Computed values

Ca$_5$Ga$_3$ (I4/mcm) by DFT-r2SCAN → electrons part of heat capacity 4.0 J/(mol K)
TiAu$_2$ (I4/mmm), -1.2% biaxial strain in the (100) plane by PBEsol+DMFT → electronic heat capacity coefficient γ 7.845 mJ/(mol K²)
orthorhombic YMO (YMnO3) by r2SCAN+U → isochoric heat capacity (50 K) 11.0 J/(mol K), isochoric heat capacity (100 K) 36.5 J/(mol K), isochoric heat capacity (200 K) 77.5 J/(mol K), isochoric heat capacity (298 K) 98.0 J/(mol K), isochoric heat capacity (600 K) 117.0 J/(mol K), isochoric heat capacity (1000 K) 121.5 J/(mol K)
TiNi$_6$In (P$\bar{6}$m2) by DFT-r2SCAN → energy above hull 85 meV/atom, cohesive energy 4.58 eV/atom, states at Fermi level 0.67 per eV per atom, unenhanced Sommerfeld coefficient 12.64 mJ/(mol K²), density 8.89 g/cm³